Simulation summary

According to r2SCAN+U, Co₃YO₆ [C2/m] (at 300 kelvin) has a median velocity of phonons carrying heat along the worst-conducting direction of 2.8 km/s and a median relaxation time τ of the heat carriers in the most thermally resistive direction of 20 ps.
According to r²SCAN, CuBiSrOSe₂ [P2₁/m] (at 300 kelvin) has a median group velocity of heat-carrying phonons along the direction of highest thermal conductivity of 1.3 km/s and a median phonon lifetime (heat-carrying modes, κ_max direction) of 4.5 ps.
According to r2SCAN+U, RuNiCaO₆ [C2] (at 300 kelvin) has a median group velocity of heat-carrying phonons along the direction of highest thermal conductivity of 2.9 km/s and a median phonon lifetime (heat-carrying modes, κ_max direction) of 5.4 ps.
According to r2SCAN+U, anhydrous chrome alum [P3̄] (at 300 kelvin) has a median velocity of phonons carrying heat along the worst-conducting direction of 1.3 km/s.